{"formula": "Sr2CoFeO6", "sg": "Cmmm", "xc": "r2SCAN+U", "ρ × λ (worst axis) [×10⁻¹⁶ Ω m²]": 38.9, "degree of spin polarization of the current [%]": 98}
{"formula": "YIrBi", "sg": "P-62m, #189", "xc": "r²SCAN", "ρ × λ (worst axis) [×10⁻¹⁶ Ω m²]": 55.6}
{"formula": "Pt5B2", "sg": "C2/c", "xc": "r²SCAN", "ρ × λ (worst axis) [×10⁻¹⁶ Ω m²]": 13.5}
{"formula": "LaMg4Cu", "sg": "Pmma, #51", "xc": "r²SCAN", "ρ × λ (worst axis) [×10⁻¹⁶ Ω m²]": 33.6}
{"formula": "BiU3O4", "sg": "P4/mmm, #123", "xc": "r2SCAN+U", "ρ × λ (worst axis) [×10⁻¹⁶ Ω m²]": 149, "degree of spin polarization of the current [%]": -16}
{"formula": "Y3Mn2C6", "sg": "P63/m, #176", "xc": "r²SCAN", "ρ × λ (worst axis) [×10⁻¹⁶ Ω m²]": 36.7, "degree of spin polarization of the current [%]": -7}
{"formula": "Ti3AuAl2", "sg": "P4/mmm, #123", "xc": "r²SCAN", "ρ × λ (worst axis) [×10⁻¹⁶ Ω m²]": 31.2}
{"formula": "Y2BiS", "sg": "R-3m, #166", "xc": "r2SCAN+rVV10", "ρ × λ (worst axis) [×10⁻¹⁶ Ω m²]": 28.8}
{"formula": "NiIrBi6", "sg": "C2/m, #12", "xc": "r2SCAN+rVV10", "ρ × λ (worst axis) [×10⁻¹⁶ Ω m²]": 35.1}
{"formula": "Sc5Co4Ir", "sg": "P4/mmm, #123", "xc": "r²SCAN", "ρ × λ (worst axis) [×10⁻¹⁶ Ω m²]": 63.5}
{"formula": "Ti6SnBi2", "sg": "P-62m", "xc": "r²SCAN", "ρ × λ (worst axis) [×10⁻¹⁶ Ω m²]": 64.8}
{"formula": "Y2Co2Al", "sg": "C2/c", "xc": "r²SCAN", "ρ × λ (worst axis) [×10⁻¹⁶ Ω m²]": 42.8}
{"formula": "NaSi6", "sg": "Cmcm, #63", "xc": "r²SCAN", "ρ × λ (worst axis) [×10⁻¹⁶ Ω m²]": 55.9}
{"formula": "BaPdZnIn2", "sg": "P4/nmm, #129", "xc": "r²SCAN", "ρ × λ (worst axis) [×10⁻¹⁶ Ω m²]": 40.7}
{"formula": "SrPt2GaSi", "sg": "P4/nmm, #129", "xc": "r²SCAN", "ρ × λ (worst axis) [×10⁻¹⁶ Ω m²]": 24.7}
{"formula": "WIr2Pt", "sg": "Ama2, #40", "xc": "r²SCAN", "ρ × λ (worst axis) [×10⁻¹⁶ Ω m²]": 19.3}
{"formula": "Pt3RhTe8", "sg": "R-3m, #166", "xc": "r2SCAN+rVV10", "ρ × λ (worst axis) [×10⁻¹⁶ Ω m²]": 45.7}
{"formula": "Mg4In3Ga2", "sg": "C2/m", "xc": "r²SCAN", "ρ × λ (worst axis) [×10⁻¹⁶ Ω m²]": 25.0}
{"formula": "TiZn2Ga", "sg": "P4/mmm, #123", "xc": "r²SCAN", "ρ × λ (worst axis) [×10⁻¹⁶ Ω m²]": 17.2}
{"formula": "MnPd3Cu", "sg": "C2/c, #15", "xc": "r²SCAN", "ρ × λ (worst axis) [×10⁻¹⁶ Ω m²]": 26.1}
{"formula": "HfTi2P", "sg": "Cmcm", "xc": "r²SCAN", "ρ × λ (worst axis) [×10⁻¹⁶ Ω m²]": 28.2}
{"formula": "Pd2AuIn2", "sg": "Cmc21", "xc": "r²SCAN", "ρ × λ (worst axis) [×10⁻¹⁶ Ω m²]": 18.2}
{"formula": "FrInPb", "sg": "P4/nmm, #129", "xc": "r²SCAN", "ρ × λ (worst axis) [×10⁻¹⁶ Ω m²]": 325}
{"formula": "BaCu2GaSe4", "sg": "I-42m, #121", "xc": "r²SCAN", "ρ × λ (worst axis) [×10⁻¹⁶ Ω m²]": 63.8, "degree of spin polarization of the current [%]": -15}
{"formula": "Zr2Ni3CuIn2", "sg": "P3m1, #156", "xc": "r²SCAN", "ρ × λ (worst axis) [×10⁻¹⁶ Ω m²]": 29.3}
{"formula": "Sc8CoAg2", "sg": "C2/m, #12", "xc": "r²SCAN", "ρ × λ (worst axis) [×10⁻¹⁶ Ω m²]": 59.5, "degree of spin polarization of the current [%]": 47}
{"formula": "Hf3Ru2Pt", "sg": "P4/mmm", "xc": "r²SCAN", "ρ × λ (worst axis) [×10⁻¹⁶ Ω m²]": 13.5}
{"formula": "Ca2Pd2Au", "sg": "Immm, #71", "xc": "r²SCAN", "ρ × λ (worst axis) [×10⁻¹⁶ Ω m²]": 24.4}
{"formula": "La3Au2Zn9", "sg": "Immm", "xc": "r²SCAN", "ρ × λ (worst axis) [×10⁻¹⁶ Ω m²]": 25.7}
{"formula": "Sc2CrC2", "sg": "C2/m", "xc": "r²SCAN", "ρ × λ (worst axis) [×10⁻¹⁶ Ω m²]": 49.9}
{"formula": "Pt12Si5", "sg": "I4/m, #87", "xc": "r²SCAN", "ρ × λ (worst axis) [×10⁻¹⁶ Ω m²]": 23.9}
{"formula": "WFeCo", "sg": "Imma", "xc": "r²SCAN", "ρ × λ (worst axis) [×10⁻¹⁶ Ω m²]": 11.3, "degree of spin polarization of the current [%]": 35}